O9PuRb3U2 (P-3m1) by DFT-r2SCAN → energy above hull 46 meV/atom, cohesive energy 5.86 eV/atom, states at Fermi level 0.74 per eV per atom, unenhanced Sommerfeld coefficient 26.4 mJ/(mol K²), density 7.63 g/cm³, formation energy with spin-orbit coupling -3.097 eV/atom
Sn6Ti6Zr (P6/mmm) by DFT-r2SCAN → energy above hull 0.0 meV/atom, cohesive energy 4.54 eV/atom, states at Fermi level 0.47 per eV per atom, unenhanced Sommerfeld coefficient 14.4 mJ/(mol K²), density 6.82 g/cm³, formation energy with spin-orbit coupling -0.435 eV/atom
HfZr3Ti2N6 (P-3m1) by PBEsol+DMFT → electronic heat capacity coefficient γ 9.04 mJ/(mol K²)
SrLa2Co (P-3m1) by DFT-r2SCAN → energy above hull 85 meV/atom, cohesive energy 3.56 eV/atom, states at Fermi level 0.81 per eV per atom, unenhanced Sommerfeld coefficient 7.60 mJ/(mol K²), density 4.81 g/cm³